With HSE06, we obtain for Rb3(SeO4)F (P-43m) a theoretical least direct gap of 6.02 eV and a theoretical band gap with spin-orbit coupling of 6.02 eV.

With PET-OMat-S (machine-learned potential), we obtain for intermetallic V2Pd (No. 129) a volume of 14.1 Å³/atom.

Calculations on BiCdS2Br (No. 12) (temp. 300 K) with r²SCAN yield a cubic forces at classical thermal displacements percent of harmonic of 20, a four phonon percent of heat carrying phonons scattering of 13 and a tunnelling percent of conductivity of 20.

With r²SCAN, we obtain for Pb2BO3Br (No. 150) a formation energy of -1.84 eV/atom.